Simulation summary

Compound	Space group	Theory	Electric field gradient (EFG) V_zz at silver nuclei [×10²¹ V/m²]	Silver electric field gradient (EFG) asymmetry parameter	Electric field gradient (EFG) V_zz at cadmium nuclei [×10²¹ V/m²]	Cadmium electric field gradient (EFG) asymmetry parameter
AgCdPuO5	C2/c	r2SCAN+U	-12.0	0.65	-15.8	0.28